Computed values

1. Cr3Si on InGaAs2(001): r2SCAN meta-GGA interfacial energy 1.95 J/m2
2. film of Mo3Si on Si(110), with Be segregation: r2SCAN meta-GGA interfacial energy 1.19 J/m2
3. TiGe2 on AlGaN2(10-10): r2SCAN meta-GGA interfacial energy 0.11 J/m2
4. Nb3Rh on diamond(001): r2SCAN meta-GGA interfacial energy 3.54 J/m2
5. Sc on CdSe(000-1): r2SCAN meta-GGA interfacial energy -1.82 J/m2
6. film of Os on BeTe(001): r2SCAN meta-GGA interfacial energy 2.39 J/m2
7. film of TiCu2Al on H-terminated diamond(111): r2SCAN meta-GGA interfacial energy 0.84 J/m2
8. film of TiB2 on BP(001): r2SCAN meta-GGA interfacial energy 2.03 J/m2
9. film of HfB2 on CdS(0001): r2SCAN meta-GGA interfacial energy 0.0213 J/m2